When PbSi4CGe4 in Imm2, no. 44 is calculated with PET-MAD-S 1.6 (machine-learned potential), the conventional cell volume (20 atoms) is 411.7 Å³.
We ran PBE0+SOC on stannite-type Cu2HgSiTe4 and found that its conventional cell volume (Z = 2) is 449.7 Å³.
When SrCuGe in P-6m2 is calculated with PET-OMat-S (machine-learned potential), the conventional cell volume (3 atoms) is 71.08 Å³.
When PtAs2 (platinum diarsenide) in Pa-3, no. 205 is calculated with PET-MAD-S 1.6 (machine-learned potential), the conventional cell volume (Z = 4) is 218.3 Å³.
When CoGa3 in P42/mnm, no. 136 is calculated with MACE-MPA-0 (machine-learned potential), the conventional cell volume (Z = 4) is 250.5 Å³.
When 3R-calcium digermanide in R-3m, no. 166 is calculated with r2SCAN, the conventional cell volume (hexagonal axes) is 215.0 Å³ and the number of formula units Z is 3.
When ZnAlPS in Pmn21 is calculated with r2SCAN+rVV10, the conventional cell volume (8 atoms) is 158.8 Å³.
We ran PBEsol on Hf2Nb2C3N in Pmmm, no. 47 and found that its conventional cell volume is 91.62 Å³ and its number of atoms in the cell is 8.